{"formula": "La4PtGa12", "sg": "Im-3m", "xc": "DFT-r2SCAN", "reflectance (450 nm) [%]": 64, "reflectance (550 nm) [%]": 69, "reflectance (633 nm) [%]": 67, "reflectance (650 nm) [%]": 66}
{"formula": "amorphous Ni0.7Pd0.3", "xc": "DFT-r2SCAN", "remark": "a learned potential made the glass; some cells are partly ordered; this method failed its lab check", "total thermal conductivity (100 K) [W/(m K)]": 4.74, "total thermal conductivity (150 K) [W/(m K)]": 6.91, "total thermal conductivity (200 K) [W/(m K)]": 8.99, "total thermal conductivity (250 K) [W/(m K)]": 11.0, "total thermal conductivity (400 K) [W/(m K)]": 16.8, "total thermal conductivity (500 K) [W/(m K)]": 20.4}
{"formula": "antifluorite sodium sulfide", "sg": "Fm-3m", "xc": "DFT-HSE06", "electronic permittivity": 3.17, "refractive index": 1.78, "birefringence": 0.000, "reflectance below the gap": 0.079, "electronic polarisability [Å³ per formula unit]": 6.91}
{"formula": "Rb2CdBr3Cl", "sg": "Immm", "xc": "r²SCAN+rVV10", "electron density of states mass [m_e]": 0.47, "effective density of conduction states at 300 K [per cm³]": 8.1e+18, "distance to the next conduction band [eV]": 2.11, "hole mass [m_e]": 2.4, "hole density of states mass [m_e]": 8.8, "effective density of valence states at 300 K [per cm³]": 6.6e+20}
{"formula": "WMoPt3", "sg": "C2/m", "xc": "DFT-r2SCAN", "plasma frequency [eV]": 3.70, "rms Fermi velocity [×10⁵ m/s]": 3.47, "resistivity times mean free path [×10⁻¹⁶ Ω m²]": 13.6, "lowest plasma frequency [eV]": 2.94, "highest plasma frequency [eV]": 4.14, "resistivity times mean free path along best axis [×10⁻¹⁶ Ω m²]": 10.7}
{"formula": "MoW3Te8", "sg": "Cm", "xc": "r²SCAN+D3(BJ)", "calculated band gap [eV]": 0.00}
{"formula": "Ac3Cu2RhO9", "sg": "C2/m", "xc": "DFT-r2SCAN", "energy above hull [meV/atom]": 22, "cohesive energy [eV/atom]": 5.57, "density [g/cm³]": 9.35, "formation energy with spin-orbit coupling [eV/atom]": -2.277}
{"formula": "SrLaAgSe2S", "sg": "Cmcm", "case": "strontium vacancy defect, growth conditions giving the lowest defect formation energy", "xc": "r²SCAN+rVV10 with HSE06 band edges", "formation energy with Fermi level in mid gap [eV]": 1.06}
{"formula": "NiMnV2O7", "sg": "C2", "xc": "r²SCAN+U", "formation energy [eV/atom]": -2.13}
{"formula": "C20H28MnNa2O26", "sg": "C2/m", "xc": "r²SCAN+U+rVV10", "site moments (Mn) [μB]": 4.26}
{"formula": "tetragonal silver gallium sulfide", "case": "substitutional silicon impurity at the gallium site", "xc": "DD-RSH-CAM", "transition level above valence band (+1/0) [eV]": 2.80, "transition level below conduction band (+1/0) [eV]": 0.03}
{"formula": "Sr2Pd3Ga5", "sg": "Ibam", "xc": "DFT-r2SCAN", "colour CIELAB (L*)": 83, "colour CIELAB (a*)": 0.00, "colour CIELAB (b*)": 10, "colour CIELAB (C*)": 10}